Computed values

Fe4Al4Ge (P4/m) / r²SCAN / volume of the unit cell (Z = 1) 120.4 Å³ / volume per atom 13.38 Å³
Pt7Cu5 (Pmm2) / r²SCAN+rVV10 / cell volume V (Z = 1) 164.0 Å³ / volume per atom 13.67 Å³
Ra2MnB6O12 (R-3) / r²SCAN+U / cell volume V (hexagonal axes) 771.8 Å³ / number of atoms in the cell 63 / volume per atom 12.25 Å³
BiZnSrH (P3m1) / GGA-PBEsol / volume of the unit cell (Z = 1) 86.96 Å³ / volume per atom 21.74 Å³
Ti<sub>2</sub>PbBaO<sub>6</sub> (P4/mmm) / GGA-PBE / volume of the unit cell 127.8 Å³ / number of atoms in the cell 10 / volume per atom 12.78 Å³
AlIn<sub>2</sub>P<sub>3</sub> (I-4m2) / r²SCANh / cell volume (12 atoms) 284.6 Å³
α-quartz SiO2 (P3221) / GGA-PBEsol / conventional cell volume 115.5 Å³ / number of atoms in the cell 9
B2 ZnAu (Pm-3m) / r²SCAN / volume of the conventional unit cell (Z = 1) 31.22 Å³